Calculated properties

At the DFT-r2SCAN level, AlGa<sub>2</sub>Nb in I-4m2, tetragonal shows a superconducting transition temperature for μ* = 0.10 of 0.00 K and a superconducting transition temperature for μ* = 0.16 of 0.00 K.
According to DFT-r2SCAN, CuInPt<sub>2</sub> in P4/mmm, tetragonal has a superconducting transition temperature for μ* = 0.10 of 0.00 K and a superconducting transition temperature for μ* = 0.16 of 0.00 K.
According to DFT-r2SCAN, MoPRh in Pnma, orthorhombic has a superconducting transition temperature for μ* = 0.10 of 0.11 K and a superconducting transition temperature for μ* = 0.16 of 0.00 K.
At the DFT-r2SCAN level, CsCl-type InY shows a superconducting transition temperature for μ* = 0.10 of 0.00 K and a superconducting transition temperature for μ* = 0.16 of 0.00 K.
At the DFT-r2SCAN level, PtSc<sub>2</sub> in Pnma, orthorhombic shows a superconducting transition temperature for μ* = 0.10 of 1.1 K and a superconducting transition temperature for μ* = 0.16 of 0.28 K.
At the DFT-r2SCAN level, InP3 in R-3m shows a superconducting transition temperature for μ* = 0.10 of 0.00 K and a superconducting transition temperature for μ* = 0.16 of 0.00 K.
According to DFT-r2SCAN, Ag<sub>4</sub>Sc in I4/m, tetragonal has a superconducting transition temperature for μ* = 0.10 of 0.00 K and a superconducting transition temperature for μ* = 0.16 of 0.00 K.
At the PBEsol with spin–orbit coupling level, TaV4W in F-43m shows a superconducting transition temperature for μ* = 0.10 of 0.00 K and a superconducting transition temperature for μ* = 0.16 of 0.00 K.
At the DFT-r2SCAN level, Ti2GeC MAX phase in P63/mmc shows a superconducting transition temperature for μ* = 0.10 of 0.54 K and a superconducting transition temperature for μ* = 0.16 of 0.00 K.
According to DFT-r2SCAN, Sr2Pt2Cu in Immm has a superconducting transition temperature for μ* = 0.10 of 0.00 K and a superconducting transition temperature for μ* = 0.16 of 0.00 K.
At the DFT-r2SCAN level, tetragonal ScRhIrSi2 in I-4m2 shows a superconducting transition temperature for μ* = 0.10 of 0.35 K and a superconducting transition temperature for μ* = 0.16 of 0.00 K.
At the DFT-r2SCAN level, BGe<sub>3</sub>Nb<sub>5</sub> in P6<sub>3</sub>/mcm, hexagonal shows a superconducting transition temperature for μ* = 0.10 of 3.8 K and a superconducting transition temperature for μ* = 0.16 of 1.4 K.
According to DFT-r2SCAN, Ti2CN in R-3m has a superconducting transition temperature for μ* = 0.10 of 3.8 K and a superconducting transition temperature for μ* = 0.16 of 0.88 K.
According to PBEsol with spin–orbit coupling, fluorite-type PtSn2 in Fm-3m has a superconducting transition temperature for μ* = 0.10 of 0.19 K and a superconducting transition temperature for μ* = 0.16 of 0.00 K.
According to PBEsol with spin–orbit coupling, Hf<sub>6</sub>NiSb<sub>2</sub> in P-62m, hexagonal has a superconducting transition temperature for μ* = 0.10 of 0.16 K and a superconducting transition temperature for μ* = 0.16 of 0.00 K.